Simulation summary

We ran DFT-r2SCAN on BaMg3In2 (C2/m) and found that its hull distance is 16 meV atom⁻¹, its cohesive energy E_c is 2.33 eV per atom, its density of states at the Fermi energy is 0.48 per eV per atom, its band-structure Sommerfeld coefficient γ_band is 6.84 mJ/(mol K²) and its density ρ is 4.18 g/cm³. When the NbIrIn (10-10) surface (P-62m) (6.7 Å thick film) is calculated with PBEsol+DMFT, the γ is 8.109 mJ/(mol K²). When CaLa4Mg (P4/mmm) is calculated with DFT-r2SCAN, the hull distance is 32 meV atom⁻¹, the cohesive energy E_c is 3.27 eV per atom, the density of states at the Fermi energy is 0.99 per eV per atom, the band-structure Sommerfeld coefficient γ_band is 14.04 mJ/(mol K²) and the density ρ is 4.63 g/cm³. When Sr2ScCrAsO3 (P4/nmm) is calculated with DFT-r2SCAN, the hull distance is 0.0 meV atom⁻¹, the cohesive energy E_c is 5.40 eV per atom, the density of states at the Fermi energy is 0.23 per eV per atom, the band-structure Sommerfeld coefficient γ_band is 4.24 mJ/(mol K²) and the density ρ is 4.92 g/cm³. We ran DFT-r2SCAN on Mg3IrO6 (R-3) and found that its vibrational entropy at 50 K is 7 J/(mol K), its vibrational entropy at 100 K is 31 J/(mol K), its vibrational entropy at 200 K is 101 J/(mol K), its vibrational entropy at 298 K is 167 J/(mol K), its vibrational entropy at 600 K is 315 J/(mol K) and its vibrational entropy at 1000 K is 436 J/(mol K). When GeSi3O8 (C2/m) is calculated with DFT-r2SCAN, the frequency of the lowest Γ-point optical mode (negative values denote imaginary frequencies) is 216.7 cm⁻¹, the direction-averaged CLTE at 300 K is 4.152 10⁻⁶/K, the average Grüneisen parameter at 300 K is 1.229, the C_P(T = 300 K) is 174.4 J/(mol K) and the third-law entropy at 298.15 K is 107.90 J/(mol K). When Bi2Sn4Se7 (C2/m) is calculated with r2SCAN+rVV10, the Cv (T = 50 K) is 191 J/(mol K), the Cv (T = 100 K) is 277 J/(mol K), the Cv (T = 200 K) is 311 J/(mol K), the Cv (T = 298 K) is 318 J/(mol K), the Cv (T = 600 K) is 322 J/(mol K) and the Cv (T = 1000 K) is 324 J/(mol K). When CoPtPdNi (I-4m2) is calculated with PBEsol+DMFT, the γ is 119.72 mJ/(mol K²). When Ca3In2As4 (Pnnm) is calculated with r2SCAN+rVV10, the vibrational entropy at 50 K is 37.8 J/(mol K), the vibrational entropy at 100 K is 118.8 J/(mol K), the vibrational entropy at 200 K is 245.7 J/(mol K), the vibrational entropy at 298 K is 328.5 J/(mol K), the vibrational entropy at 600 K is 481.5 J/(mol K) and the vibrational entropy at 1000 K is 595.8 J/(mol K). We ran PBEsol+DMFT on TaCo (Pm-3m) ((001) biaxial strain, ε = -3%) (remark: not the ground state) and found that its γ is 12.116 mJ/(mol K²). When Y2Fe2CGe2 (C2/m) is calculated with PBEsol+DMFT, the γ is 9.891 mJ/(mol K²). We ran r2SCAN+rVV10 on MgGa2Se4 (R-3m) and found that its vibrational entropy at 50 K is 30.8 J/(mol K), its vibrational entropy at 100 K is 87.5 J/(mol K), its vibrational entropy at 200 K is 179.9 J/(mol K), its vibrational entropy at 298 K is 242.9 J/(mol K), its vibrational entropy at 600 K is 360.5 J/(mol K) and its vibrational entropy at 1000 K is 448.7 J/(mol K). When NbI2Cl5 (I4mm) is calculated with r2SCAN+rVV10, the hull distance is 106 meV atom⁻¹, the cohesive energy E_c is 3.11 eV per atom, the density of states at the Fermi energy is 0.52 per eV per atom, the band-structure Sommerfeld coefficient γ_band is 9.76 mJ/(mol K²), the density ρ is 3.22 g/cm³ and the formation energy E_f calculated with spin–orbit coupling (SOC) is -1.092 eV per atom. When MnPt3 (P63/mmc) is calculated with DFT-r2SCAN, the hull distance is 72 meV atom⁻¹, the cohesive energy E_c is 5.51 eV per atom, the density of states at the Fermi energy is 0.83 per eV per atom, the band-structure Sommerfeld coefficient γ_band is 7.80 mJ/(mol K²), the density ρ is 17.65 g/cm³ and the formation energy E_f calculated with spin–orbit coupling (SOC) is -0.420 eV per atom. We ran DFT-r2SCAN on Y2Zn2Ga (Cmmm) and found that its hull distance is 95 meV atom⁻¹, its cohesive energy E_c is 3.29 eV per atom, its density of states at the Fermi energy is 0.74 per eV per atom, its band-structure Sommerfeld coefficient γ_band is 8.70 mJ/(mol K²) and its density ρ is 5.99 g/cm³. When CdInPSe (R3m) is calculated with DFT-PBEsol, the frequency of the lowest Γ-point optical mode (negative values denote imaginary frequencies) is 41.45 cm⁻¹, the direction-averaged CLTE at 300 K is 4.821 10⁻⁶/K, the average Grüneisen parameter at 300 K is 0.587, the C_P(T = 300 K) is 93.68 J/(mol K) and the third-law entropy at 298.15 K is 149.52 J/(mol K). When Ti3Co2Si3 (Cmcm) is calculated with DFT-r2SCAN, the hull distance is 37 meV atom⁻¹, the cohesive energy E_c is 5.42 eV per atom, the density of states at the Fermi energy is 0.63 per eV per atom, the band-structure Sommerfeld coefficient γ_band is 11.76 mJ/(mol K²) and the density ρ is 5.33 g/cm³. When La5Rh2Au5 (C2/m) is calculated with DFT-r2SCAN, the hull distance is 23 meV atom⁻¹, the cohesive energy E_c is 4.81 eV per atom, the density of states at the Fermi energy is 0.58 per eV per atom, the band-structure Sommerfeld coefficient γ_band is 16.3 mJ/(mol K²), the density ρ is 10.29 g/cm³ and the formation energy E_f calculated with spin–orbit coupling (SOC) is -0.853 eV per atom. When LiBeP (P4/nmm) is calculated with DFT-r2SCAN, the Cv (T = 50 K) is 3.9 J/(mol K), the Cv (T = 100 K) is 20.4 J/(mol K), the Cv (T = 200 K) is 47.4 J/(mol K), the Cv (T = 298 K) is 59.7 J/(mol K), the Cv (T = 600 K) is 70.5 J/(mol K) and the Cv (T = 1000 K) is 73.2 J/(mol K). When cubic perovskite BaMoO3 (Pm-3m) is calculated with PBEsol+DMFT, the γ is 8.305 mJ/(mol K²). We ran DFT-r2SCAN on Pd2Sn (Pnma) and found that its hull distance is 0.0 meV atom⁻¹, its cohesive energy E_c is 4.35 eV per atom, its density of states at the Fermi energy is 0.36 per eV per atom, its band-structure Sommerfeld coefficient γ_band is 2.55 mJ/(mol K²), its density ρ is 10.91 g/cm³ and its formation energy E_f calculated with spin–orbit coupling (SOC) is -0.521 eV per atom. Measurements on it find a density of 11.08 g/cm³ (paolovite, calculated from cell, X-ray). When Sr2Cu3ZnSn4 (P-4m2) is calculated with DFT-r2SCAN, the hull distance is 22 meV atom⁻¹, the cohesive energy E_c is 3.35 eV per atom, the density of states at the Fermi energy is 0.37 per eV per atom, the band-structure Sommerfeld coefficient γ_band is 8.7 mJ/(mol K²), the density ρ is 6.69 g/cm³ and the formation energy E_f calculated with spin–orbit coupling (SOC) is -0.373 eV per atom. We ran DFT-r2SCAN on Ac2AgIn3 (Cm) and found that its hull distance is 9 meV atom⁻¹, its cohesive energy E_c is 3.43 eV per atom, its density of states at the Fermi energy is 0.52 per eV per atom, its band-structure Sommerfeld coefficient γ_band is 7.32 mJ/(mol K²), its density ρ is 8.49 g/cm³ and its formation energy E_f calculated with spin–orbit coupling (SOC) is -0.577 eV per atom. When Cu3GaV4O14 (P1) is calculated with r2SCAN+U, the hull distance is 3 meV atom⁻¹, the density of states at the Fermi energy is 0.20 per eV per atom, the band-structure Sommerfeld coefficient γ_band is 10.3 mJ/(mol K²) and the density ρ is 3.98 g/cm³.